First-principles data

## Cd4Se3Te (space group Cm)
r2SCAN meta-GGA results
volume per atom: 30.4 Å³ per atom

## CuRh₅ (space group Cm, no. 8)
r2SCAN meta-GGA results
volume per atom: 13.5 Å³ per atom

## AlCuRu₂ (space group Fm3̄m, no. 225)
r2SCAN meta-GGA results
volume per atom: 13.0 Å³ per atom

## HgK₃Pb₄ (space group Pmmn, no. 59)
r2SCAN meta-GGA results
volume per atom: 39.1 Å³ per atom

## Mo₂SeTe₇W₂ (space group Pm, no. 6)
rev-vdW-DF2 results
volume per atom: 25.9 Å³ per atom

## AlLaMg (space group P6₃/mmc, no. 194)
r2SCAN meta-GGA results
volume per atom: 26.3 Å³ per atom

## Fe₃Ir₁₃ (space group Amm2, no. 38)
r2SCAN meta-GGA results
volume per atom: 13.9 Å³ per atom

## Ni11Sb (space group P-3m1)
r2SCAN meta-GGA results
volume per atom: 11.2 Å³ per atom